Computed values

Q: What does rev-vdW-DF2 give for Mg4SnSe4Te in R3m?
A: The unit cell volume (hexagonal axes) is 689.8 Å³ and the number of atoms in the cell is 30.

Task: estimate the DFT (PBEsol) result for sodium tin phosphide (Na₄SnP₂) in R3̄m.
Answer: volume of the conventional unit cell (hexagonal axes, Z = 3) 544.6 Å³

Q: What does DFT (PBEsol) give for Ba3Cd4Ge2 in C2/m?
A: The volume of the unit cell (18 atoms) is 539.9 Å³.

Task: estimate the DFT (PBEsol) result for yttrium tin sulfide (Y₂SnS) in I4₁/amd.
Answer: volume of the unit cell (16 atoms) 397.1 Å³

Task: estimate the DFT (PBEsol) result for WSiC₂ in R3m.
Answer: conventional cell volume (hexagonal axes, Z = 3) 138.4 Å³ and volume per atom 11.54 Å³

Task: estimate the DFT (PBEsol) result for calcium cadmium oxide (Ca₃CdO) in Pm3̄m.
Answer: cell volume 112.4 Å³ and number of atoms in the cell 5

Q: What does PBE+D3 give for AuInSeTe in P3m1?
A: The cell volume V (Z = 1) is 123.4 Å³.

Q: What does r2SCAN meta-GGA give for rubidium sodium tin oxide (RbNa₃SnO₃) in R3̄?
A: The cell volume (hexagonal axes) is 1084 Å³ and the number of formula units Z is 6.

Q: What does r2SCAN meta-GGA give for barium bismuth vanadium oxide (Ba₂₄Bi₁₅VO₆₄) in R3m?
A: The cell volume (hexagonal axes, 312 atoms) is 5741 Å³ and the volume per atom is 18.40 Å³.

Task: estimate the r2SCAN meta-GGA result for copper scandium indium oxide (Cu₂ScInO₄) in P2/m.
Answer: conventional cell volume (8 atoms) 105.8 Å³

Task: estimate the DFT (PBEsol) result for intermetallic LaAu₄Ag₂ in I4/mmm.
Answer: cell volume V (Z = 2) 272.5 Å³ and volume per atom 19.46 Å³

Task: estimate the DFT (PBEsol) result for intermetallic ZnRuGa in Cmcm.
Answer: unit-cell volume 164.1 Å³ and number of atoms in the cell 12

Task: estimate the MACE-MPA-0+D3(BJ) (machine-learned potential) result for Ca4N2ClI in P-6m2.
Answer: unit-cell volume (8 atoms) 162.8 Å³ and volume per atom 20.35 Å³

Q: What does r2SCAN meta-GGA give for calcium iron nickel phosphide (CaFe₃NiP₁₂) in R3̄?
A: The unit-cell volume (hexagonal axes) is 705.8 Å³ and the number of atoms in the cell is 51.

Q: What does DFT (PBE) give for cobalt molybdenum nitride (CoMo₃N₄) in P3̄m1?
A: The conventional cell volume is 78.24 Å³ and the number of atoms in the cell is 8.

Q: What does PET-OMAD-S (machine-learned potential) give for cesium aluminum telluride (CsAlTe₂) in C2 (remark: doubtful)?
A: The unit cell volume (16 atoms) is 702.7 Å³ and the volume per atom is 43.92 Å³.

Task: estimate the DFT (PBEsol) result for lanthanum cobalt oxide (LaCoO₃) in Imma.
Answer: unit cell volume 217.9 Å³ and number of formula units Z 4

Q: What does r2SCAN meta-GGA give for K₃Se₂S in P6̄2m?
A: The cell volume V is 399.1 Å³, the number of formula units Z is 2 and the volume per atom is 33.26 Å³.

Q: What does DFT (PBEsol) give for Sn4MgSe2Te3 in R3m?
A: The volume of the unit cell (hexagonal axes, Z = 3) is 843.4 Å³.

Task: estimate the MACE-MPA-0 (machine-learned potential) result for HgCd3STe3 in Amm2.
Answer: volume of the unit cell (16 atoms) 548.0 Å³

Q: What does r2SCAN+rVV10 give for AgNI in P21/c?
A: The volume of the conventional unit cell (Z = 4) is 339.7 Å³.

Task: estimate the WC result for sodium magnesium arsenide (NaMgAs) in F4̄3m.
Answer: unit cell volume 277.0 Å³, number of formula units Z 4 and volume per atom 23.08 Å³

Q: What does HISS give for intermetallic La₄Pt in P2/m (remark: doubtful: it relaxed to a cell whose proportions differ from the given one's by over 8%)?
A: The unit cell volume (5 atoms) is 188.0 Å³ and the volume per atom is 37.60 Å³.

Task: estimate the PET-OMat-S (machine-learned potential) result for In₄AlGaP₃As₃ in Cm.
Answer: unit cell volume (Z = 2) 623.4 Å³

Q: What does DFT-LDA give for CdZnSb₃I in Cc?
A: The unit-cell volume (Z = 4) is 708.2 Å³ and the volume per atom is 29.51 Å³.

Task: estimate the r2SCAN+U result for cobalt palladium zirconium oxide (CoPd₂ZrO₆) in C2/m.
Answer: unit cell volume 457.6 Å³, number of formula units Z 4 and volume per atom 11.44 Å³

Q: What does rev-vdW-DF2 give for bismuth indium telluride (Bi₃InTe₆) in R3m?
A: The unit-cell volume (hexagonal axes) is 1013 Å³ and the number of formula units Z is 3.

Task: estimate the r2SCAN+D3(BJ) result for SnGe₇C₂ in I4̄m2.
Answer: cell volume 378.0 Å³ and number of formula units Z 2

Task: estimate the vdW-DF3-opt1 result for Rb₂Au₂SeTe in Amm2.
Answer: conventional cell volume 406.3 Å³, number of formula units Z 2 and volume per atom 33.86 Å³

Task: estimate the DFT (PBE) result for intermetallic YZn₅ in P6/mmm.
Answer: unit cell volume (6 atoms) 102.5 Å³

Q: What does r2SCAN meta-GGA give for HfN in P63/mmc?
A: The unit-cell volume (Z = 4) is 94.40 Å³ and the volume per atom is 11.80 Å³.

Q: What does SevenNet-0 (machine-learned potential) give for barium magnesium antimonide (BaMg₂Sb₂) in P3̄m1?
A: The unit cell volume (Z = 1) is 166.0 Å³.